monoclinic potassium cobalt rhodium selenide (KCoRhSe3) (space group No. 11); r2SCAN; size of the Co NMR quadrupolar coupling CQ 45.3 MHz; highest-frequency Co NQR line 9.42 MHz; electric field gradient (EFG) Vzz at rhodium nuclei 1.42 ×10²¹ V/m²; asymmetry parameter of the electric field gradient at Rh 0.31
KNaLi2(SO4)2 (space group P212121); r2SCAN; size of the Na NMR quadrupolar coupling CQ 1.99 MHz; highest-frequency Na NQR line 1.14 MHz
cubic LiCoC4O4 (space group No. 215); r2SCAN; size of the O NMR quadrupolar coupling CQ 1.08 MHz; highest-frequency O NQR line 0.324 MHz
RbMnSn2Br8 (space group P-1); r²SCAN+U+rVV10; size of the Mn NMR quadrupolar coupling CQ 27.0 MHz; highest-frequency Mn NQR line 7.93 MHz; electric field gradient (EFG) Vzz at tin nuclei -5.39 ×10²¹ V/m²; asymmetry parameter of the electric field gradient at Sn 0.53